When BaLi2Ga [R-3m] is calculated with DFT-PBEsol, the unit cell volume (hexagonal axes, 12 atoms) is 311.1 Å³.

We ran optB88-vdW on Ta2TiC3 [C2/m, #12] and found that its volume of the conventional unit cell is 129.7 Å³, its number of formula units Z is 2 and its volume per atom is 10.81 Å³.

We ran r²SCAN+rVV10 on RbCaAlS3 [Cmcm] and found that its unit cell volume (24 atoms) is 633.1 Å³ and its volume per atom is 26.38 Å³.

We ran DFT (r2SCAN) on Ba3MnTa2O9 (barium manganese tantalate) [P-3m1, #164] and found that its unit cell volume (Z = 1) is 210.3 Å³ and its volume per atom is 14.02 Å³.

We ran PET-OMAD-S (machine-learned potential) on LaPdSn2 [Cmcm] and found that its cell volume V is 392.4 Å³ and its number of formula units Z is 4.

We ran r²SCAN+rVV10 on InO4N [P-1, #2] and found that its cell volume V is 150.5 Å³ and its number of atoms in the cell is 12.

When In [P63/mmc] is calculated with DFT-PBEsol, the volume of the conventional unit cell is 100.5 Å³ and the number of atoms in the cell is 4.

We ran HSE06+D3(BJ) on Hf2SnPtSe8 [P2/m] and found that its conventional cell volume (12 atoms) is 279.2 Å³ and its volume per atom is 23.27 Å³.